Calculated properties

tetragonal Sm2O2Te(103)/tetragonal Bi2O2Se(103) interface by r²SCAN+rVV10 => work of separation (WoS) 1.62 J m-2, minimum interfacial distance 2.25 angstrom, interface dipole -0.22 eV
tetragonal Ga2AsP(100) [zincblende (110)]/tetragonal SrAu2O4(110) interface by r²SCAN+rVV10 => work of separation (WoS) 2.60 J m-2, minimum interfacial distance 1.55 angstrom, interface dipole 0.61 eV
hexagonal BN(0001)/trigonal SrZn2As2(0001) interface by r²SCAN+rVV10 => work of separation (WoS) 0.419 J m-2, minimum interfacial distance 2.92 angstrom, interface dipole -0.865 eV
rhombohedral AlF3(11-20)/X1-La2SiO5(100) interface by r²SCAN+rVV10 => work of separation (WoS) 1.01 J m-2, minimum interfacial distance 1.77 angstrom, interface dipole 3.18 eV
bcc Mo(100)/cubic RbCaF3(100) interface by r²SCAN+rVV10 (remark: this method failed a lab check: work of separation) => work of separation (WoS) 1.24 J m-2
I41/a CaWO4(101) on P-3m1 Sm2O2S(0001) by r²SCAN+rVV10 => work of separation (WoS) 0.81 J m-2, minimum interfacial distance 2.26 angstrom, interface dipole -0.82 eV
anti-bixbyite Mg3P2(100)/rhombohedral KNdS2(10-14) interface by r²SCAN+rVV10 => work of separation (WoS) 0.59 J m-2, minimum interfacial distance 2.31 angstrom, interface dipole -0.06 eV
fcc Pt(110)/β-Ta2N(10-10) interface, coincidence cell 2 by r²SCAN+rVV10 => work of separation (WoS) 5.00 J m-2, minimum interfacial distance 2.09 angstrom, contact potential 1.27 eV
rock-salt ThP(100)/tetragonal AlInAs2(001) [zincblende (100)] interface by r²SCAN+rVV10 (remark: this method failed a lab check: work of separation) => work of separation (WoS) 1.36 J m-2
In(101) on top of CeO2(111) (fluorite type) by r²SCAN+rVV10 (remark: this method failed a lab check: a work of adhesion's change between two substrates) => interfacial cleavage energy 0.92 J m-2, Wad (capped at 2γ_metal) 0.92 J m-2, Young's contact angle 39 °
CuZn(110) on top of Ta2O5(111) (B-type pentoxide type) by r²SCAN+rVV10 (remark: this method failed a lab check: a work of adhesion's change between two substrates) => interfacial cleavage energy 0.61 J m-2, Wad (capped at 2γ_metal) 0.61 J m-2, Young's contact angle 128 °
trigonal Sb2Te(0001)/cubic TiC(100) interface by r²SCAN+rVV10 => work of separation (WoS) 0.573 J m-2, minimum interfacial distance 2.31 angstrom, contact potential -0.396 eV
α2-Ti3Al(10-10)/hexagonal MgTe(10-10) interface by r²SCAN+rVV10 (remark: this method failed a lab check: work of separation) => work of separation (WoS) 1.46 J m-2
hcp Er(0001)/rhombohedral ZnSnF6(01-12) interface by r²SCAN+rVV10 (remark: this method failed a lab check: work of separation) => work of separation (WoS) 5.91 J m-2
oP10-CrB4(100)/orthorhombic PdGe(101) interface by r²SCAN+rVV10 => work of separation (WoS) 3.51 J m-2, minimum interfacial distance 2.12 angstrom, contact potential -0.976 eV
I-43m Li3NbO4(100) on Fm-3m KF(100) by r²SCAN+rVV10 => work of separation (WoS) 0.502 J m-2, minimum interfacial distance 2.25 angstrom, interface dipole 1.52 eV
monoclinic ZrO2(110)/rhombohedral LiNbO3(11-20) interface by r²SCAN+rVV10 => work of separation (WoS) 2.11 J m-2, minimum interfacial distance 1.93 angstrom, interface dipole -0.913 eV
Im-3m Na(110) on Pm-3m Sc3InN(110) by r²SCAN+rVV10 => work of separation (WoS) 0.953 J m-2, minimum interfacial distance 2.63 angstrom, contact potential 0.0190 eV
cubic ScPt3(100)/monoclinic PbTi3O7(001) interface, coincidence cell 2 by r²SCAN+rVV10 (remark: this method failed a lab check: work of separation) => work of separation (WoS) 1.88 J m-2
Ga(010) on top of LaPO4(001) (monazite type) by r²SCAN+rVV10 (remark: this method failed a lab check: a work of adhesion's change between two substrates) => interfacial cleavage energy 0.63 J m-2, Wad (capped at 2γ_metal) 0.63 J m-2, Young's contact angle 122 °
Fm-3m LaTe(100) on Aem2 Ta3S2(010) by r²SCAN+rVV10 => work of separation (WoS) 1.07 J m-2, minimum interfacial distance 2.74 angstrom, contact potential -2.12 eV
B2 ErMg(110)/rhombohedral ZnSnF6(01-12) interface by r²SCAN+rVV10 (remark: this method failed a lab check: work of separation) => work of separation (WoS) 5.40 J m-2
Im-3m Ta(110) on F-43m ZnSe(110) by r²SCAN+rVV10 (remark: this method failed a lab check: work of separation) => work of separation (WoS) 2.25 J m-2
cubic VN(100)/monoclinic ScAl3N4(010) [wurtzite (11-20)] interface by r²SCAN+rVV10 (remark: this method failed a lab check: work of separation) => work of separation (WoS) 1.08 J m-2
orthorhombic LaCrO3(001)/SiC(110) [F-43m] interface by r²SCAN+rVV10 => work of separation (WoS) 3.69 J m-2, minimum interfacial distance 1.67 angstrom, interface dipole -1.77 eV
cubic ZnSe(100)/orthorhombic Sr3P4(110) interface by r²SCAN+rVV10 => work of separation (WoS) 0.869 J m-2, minimum interfacial distance 2.35 angstrom, interface dipole 1.85 eV
P4/mbm Nb3Si2(100) on Pm-3m RuAl(100) by r²SCAN+rVV10 => work of separation (WoS) 6.19 J m-2, minimum interfacial distance 2.29 angstrom, contact potential -1.00 eV
cubic La2O3(110)/cubic GaP(110) interface by r²SCAN+rVV10 => work of separation (WoS) 1.41 J m-2, minimum interfacial distance 1.91 angstrom, interface dipole -3.30 eV
RuAl(110) on top of OsB2(110) (ruthenium diboride type) by r²SCAN+rVV10 (remark: this method failed its lab check) => interfacial cleavage energy 4.11 J m-2, Wad (capped at 2γ_metal) 4.11 J m-2, Young's contact angle 59 °
Pbcn CaNb2O6(010) on R-3c Al2O3(01-12) by r²SCAN+rVV10 => work of separation (WoS) 2.21 J m-2, minimum interfacial distance 1.82 angstrom, interface dipole -0.38 eV
Ag(111) on top of C-ended Ti3AlC(001) (antiperovskite type) by r²SCAN+rVV10 => interfacial cleavage energy 2.03 J m-2, Wad (capped at 2γ_metal) 2.03 J m-2, Young's contact angle 50 °, vertical distance across the interface 2.25 angstrom
cubic CoSi2(111)/trigonal Mg4Ta2O9(0001) interface by r²SCAN+rVV10 (remark: this method failed a lab check: work of separation) => work of separation (WoS) 0.58 J m-2